Calculated properties

| Compound | Space group | Theory | Result | observed |
|---|---|---|---|---|
| Rb2PuF7 | C2/c, No. 15 | r²SCAN+U | μ0M 0.22 T | - |
| Mo3SCl7 | P3m1 | r²SCAN+U+rVV10 | μ0M 0.13 T | - |
| Ca3BiO6 | R-3 | DFT (r2SCAN) | μ0M 0.077 T; electron spin polarisation at εF -100 % | - |
| CeRuH4 | Cmcm, No. 63 | DFT (r2SCAN) | μ0M 0.23 T | - |
| Ra2UF8 | C2/m, No. 12 | r²SCAN+U | μ0M 0.13 T | - |
| Sc3CoNi2 | P4/mmm | DFT (r2SCAN) | μ0M 0.11 T; electron spin polarisation at εF 18 % | - |
| Rb2KAcF8 | I-4m2 | DFT (r2SCAN) | μ0M 0.098 T; electron spin polarisation at εF -100 % | - |
| TiV14Cr | Cmmm, No. 65 | DFT (r2SCAN) | μ0M 0.13 T; electron spin polarisation at εF -5 % | - |
| Sc12CuIn3 | P4/mmm, No. 123 | DFT (r2SCAN) | μ0M 0.19 T; electron spin polarisation at εF 69 % | - |
| Heusler-type trimanganese silicide | - | DFT (r2SCAN) | μ0M 0.26 T; electron spin polarisation at εF 100 % | - |
| Fe3Pd6Cu2 | C2/m, No. 12 | DFT (r2SCAN) | μ0M 0.88 T; electron spin polarisation at εF -52 % | - |
| BaLa2Ru | R3m, No. 160 | DFT (r2SCAN) | μ0M 0.004 T | - |
| K3Eu(PO4)2 | P21/m | DFT (r2SCAN) | μ0M 0.35 T | - |
| Fe7Ni5 | Cmmm | DFT (r2SCAN) | μ0M 2.03 T; electron spin polarisation at εF -60 % | - |
| CrRh5 | Cmmm | DFT (r2SCAN) | μ0M 0.13 T; electron spin polarisation at εF 25 % | - |
| NiNb2O6 (nickel(II) niobate) | Pbcn, No. 60 | r²SCAN+U | μ0M 0.23 T | - |
| CuFeCr4Se4S4 | F-43m, No. 216 | DFT (r2SCAN) | μ0M 0.31 T | - |
| LaCoZn2Ga | P4/mmm, No. 123 | DFT (r2SCAN) | μ0M 0.11 T; electron spin polarisation at εF -20 % | - |
| Y8Zn2Ga | C2/m | DFT (r2SCAN) | μ0M 0.025 T; electron spin polarisation at εF -1 % | - |
| Ba3PaO6 | R-3, No. 148 | DFT (r2SCAN) | μ0M 0.056 T; electron spin polarisation at εF -100 % | - |
| Cr(BF4)2 | C2/c, No. 15 | r²SCAN+U | μ0M 0.35 T | - |
| V2MoPt | P4/mmm, No. 123 | DFT (r2SCAN) | μ0M 0.36 T; electron spin polarisation at εF 61 % | - |
| PuNi3-type ThFe3 | - | DFT (r2SCAN) | μ0M 1.16 T; electron spin polarisation at εF -45 % | saturation moment per atom = 1.03 μB (PuNi3 type, 0 K) |
| (O2)Pd2(HF)2(HF2)F8 | P-1, No. 2 | r²SCAN+rVV10 | μ0M 0.054 T | - |
| NaLiWF6 | C2/c | r²SCAN+U | μ0M 0.20 T | - |
| KEuFeO3 | Cmcm | r²SCAN+U | μ0M 0.22 T; electron spin polarisation at εF 100 % | - |
| Cs2TlTiBr6 | P-1, No. 2 | r²SCAN+U+rVV10 | μ0M 0.032 T | - |
| Fr2CeAgI6 | Fm-3m, No. 225 | r²SCAN+U | μ0M 0.025 T | - |
| ZrTiZnAl | P4mm, No. 99 | DFT (r2SCAN) | μ0M 0.17 T; electron spin polarisation at εF 14 % | - |
| Sc2Fe3Pt | P63/mmc, No. 194 | DFT (r2SCAN) | μ0M 0.81 T; electron spin polarisation at εF -44 % | - |
| ScZrPd | P4mm, No. 99 | DFT (r2SCAN) | μ0M 0.078 T; electron spin polarisation at εF 14 % | - |
| Ba6EuCl2F12 | P-6 | DFT (r2SCAN) | μ0M 0.20 T | - |